DFT results

At the r²SCAN level, SnMgCs2 in Cmcm, no. 63 shows a unit cell volume of 769.0 Å³, a number of atoms in the cell of 16 and a volume per atom of 48.06 Å³.

At the SevenNet-0 (machine-learned potential) level, ordered Ga0.6Al0.4As in R3m, no. 160 shows a unit cell volume (hexagonal axes, 30 atoms) of 710.0 Å³.

At the PBEsol level, Be3Hg2S2Te3 in Imm2, no. 44 shows a unit cell volume (20 atoms) of 458.9 Å³.

According to r²SCAN, CuTiHf in P4/mmm, no. 123 has a unit cell volume of 101.2 Å³ and a number of atoms in the cell of 6.

According to LDA, Sn2Co2NbSc in R3m, no. 160 has a unit cell volume (hexagonal axes) of 313.3 Å³ and a number of atoms in the cell of 18.

According to r²SCAN, SeO2Br2 in P4/mmm, no. 123 has a unit cell volume of 106.3 Å³ and a number of atoms in the cell of 5.

At the PET-OMAD-S (machine-learned potential) level, ordered Ba0.25Ca0.75Se in I4/mmm, no. 139 shows a unit cell volume (32 atoms) of 902.5 Å³.

According to r²SCAN, AgHg2Sb in Amm2, no. 38 (remark: doubtful) has a unit cell volume (Z = 2) of 229.3 Å³.

At the CHGNet 0.3.0 (machine-learned potential) level, GeSi4 in Imm2, no. 44 shows a unit cell volume of 421.2 Å³ and a number of formula units Z of 4.

According to revPBE+D3, skutterudite IrAs3 has a unit cell volume of 604.5 Å³, a number of atoms in the cell of 32 and a volume per atom of 18.89 Å³.

At the r²SCAN level, NaHF2 in R-3m, no. 166 shows a unit cell volume (hexagonal axes, 12 atoms) of 137.4 Å³.

At the r2SCAN+SOC level, Al5VTaTi in P4/mmm, no. 123 shows a unit cell volume (8 atoms) of 123.8 Å³.

At the MACE-MPA-0 (machine-learned potential) level, Zn5CuO6 in P3m1, no. 156 shows a unit cell volume (Z = 1) of 147.8 Å³.

According to PET-MAD-S 1.6 (machine-learned potential), GaAgZr2 in Fm-3m, no. 225 has a unit cell volume (Z = 4) of 309.0 Å³.

According to MS2, Li2GeO3 in Cmc21 has a unit cell volume (Z = 4) of 253.2 Å³.

At the PBEsol+U level, ErPtSb in F-43m shows a unit cell volume of 273.8 Å³ and a number of atoms in the cell of 12.

At the PET-OMAD-S (machine-learned potential) level, AlRu2Ta in P4/mmm, no. 123 shows a unit cell volume (4 atoms) of 57.36 Å³.

At the PET-MAD-S 1.6+D3(BJ) (machine-learned potential) level, Bi3SbSe3Te3 in Cm, no. 8 shows a unit cell volume (Z = 2) of 626.3 Å³.

At the LDA level, Pb4C3Ge in P3m1 shows a unit cell volume (Z = 1) of 157.9 Å³ and a volume per atom of 19.73 Å³.

According to MACE-MPA-0 (machine-learned potential), ScTaO4 in Cmmm has a unit cell volume (12 atoms) of 146.0 Å³.

At the r2SCAN+rVV10 level, Mg5O4(OH)2 in R-3m shows a unit cell volume (hexagonal axes) of 336.6 Å³ and a number of atoms in the cell of 39.

According to HSE06, Cu2Nb2Sr in I4/mmm, no. 139 has a unit cell volume (Z = 2) of 203.1 Å³ and a volume per atom of 20.31 Å³.

According to PET-OMat-S (machine-learned potential), W3Mo3Nb2Ta4 in I4/mmm, no. 139 has a unit cell volume of 407.6 Å³, a number of formula units Z of 2 and a volume per atom of 16.98 Å³.

According to PBEsol, fcc Zr has a unit cell volume (4 atoms) of 88.96 Å³.

At the PET-MAD-S 1.6 (machine-learned potential) level, cubic Ag2O in Pn-3m, no. 224 shows a unit cell volume (6 atoms) of 108.1 Å³.

At the PBEsol level, hexagonal GeO2 shows a unit cell volume of 122.6 Å³ and a number of atoms in the cell of 9.

According to r²SCAN, PdTiY in P4/nmm, no. 129 has a unit cell volume (6 atoms) of 130.7 Å³.

At the HSE06 level, Lu3K3SeS5 in P31m, no. 157 shows a unit cell volume of 309.9 Å³ and a number of formula units Z of 1.

At the r²SCAN level, Pb3Cu3P4O16 in C2/c, no. 15 shows a unit cell volume (Z = 4) of 1408 Å³.

According to r²SCAN, FeF3 in Cmcm, no. 63 has a unit cell volume (16 atoms) of 216.5 Å³.

At the optB86b-vdW level, Sn3Br2Cl4 in Pnma, no. 62 shows a unit cell volume of 992.9 Å³ and a number of formula units Z of 4.

According to PBEsol, RbBeP in P63/mmc has a unit cell volume of 131.3 Å³ and a number of formula units Z of 2.